| Crystal | Space group | Theory | Result |
|---|---|---|---|
| Lu2O2Se | P-3m1 | r2SCAN meta-GGA | energy above hull (E_hull) 0.0 meV per atom; crystal binding energy relative to isolated atoms 6.72 eV atom⁻¹; mass density 9.45 g/cc |
| Bi3O2S3 | I4/mmm | r2SCAN+rVV10 | energy above hull (E_hull) 31 meV per atom; crystal binding energy relative to isolated atoms 3.66 eV atom⁻¹; mass density 7.63 g/cc; DFT+SOC formation energy -0.691 eV atom⁻¹ |